Computed values

GGA-PBEsol gives W₇Ni (space group Im-3m, No. 229) a density of states within about 0.2 eV of the Fermi level of 0.676 states/eV per atom, a shear modulus (Hill average) of 131.4 GPa, a Young's modulus (Hill average) of 345.0 GPa, an elastic constant C11 of 439.2 GPa, an elastic constant C12 of 241.2 GPa and an elastic constant C44 of 158.8 GPa.